We ran r2SCAN on 3R-copper aluminum oxide (temperature: 600 K) and found that its κph ∥ a is 24 W/m·K, its lattice thermal conductivity along the b axis is 24 W/m·K and its lattice thermal conductivity along the c axis is 28 W/m·K.
We ran r²SCAN+rVV10 on Bi₄MgTe₇ (P3̄m1) (temperature: 300 K) and found that its κph ∥ a is 1.8 W/m·K, its lattice thermal conductivity along the b axis is 1.8 W/m·K and its lattice thermal conductivity along the c axis is 0.49 W/m·K.
When InAl3(BO3)4 (R32) (at 600 K) is calculated with r2SCAN, the κ_lat is 5.4 W/m·K, the phonon thermal conductivity of the isotopically pure crystal is 5.4 W/m·K, the κ_lat (grain size 100 nm) is 4.5 W/m·K, the lattice component of thermal diffusivity is 1.4 mm²/s, the volumetric specific heat at constant volume is 3.89 MJ/(m³ K) and the heat-capacity-weighted anharmonic linewidth (% of frequency) is 2.5.
We ran r2SCAN on Ba₃Rh₂MoO₉ (P6₃/mmc) (temperature: 300 K) and found that its κph ∥ a is 4.2 W/m·K, its lattice thermal conductivity along the b axis is 4.2 W/m·K and its lattice thermal conductivity along the c axis is 4.6 W/m·K.